| crystal | symmetry | theory | total spin moment per formula unit [μB] |
|---|---|---|---|
| In$_{4}$AsTe$_{3}$ | I4/mmm | r²SCAN+rVV10 | 0.00 |
| MgMnBi | P2$_{1}$/m | DFT-r2SCAN | 0.00 |
| Pd3PtCu6 | P21/m | DFT-r2SCAN | 0.00 |
| KSb | P3121 | HSEsol | 0.00 |